Computed values

We ran r²SCAN+U on W2AlNiO8 in #3 and found that its volume per atom is 10.4 Å^3/atom.
When La2Pd5Ge2 in P4/mmm is calculated with r2SCAN meta-GGA, the volume per atom is 19.1 Å^3/atom.